First-principles data

Li2Mn(SO4)2 (space group P21/c) was studied in r2SCAN+U, where its electron effective mass me* along the b direction equals 1.1 m0, its electron effective mass m* parallel to the reciprocal axis a* equals 1.4 m0 and its me*[001] equals 1.4 m0. Within r2SCAN, ordered Ge₀.₄₃₇₅Si₀.₅₆₂₅ (space group No. 6) is found to have a me* (5° from [100]) of 0.25 m0, an electron effective mass me* along the b direction of 0.31 m0 and an electron effective mass at 5° from the normal to the ab plane of 0.39 m0.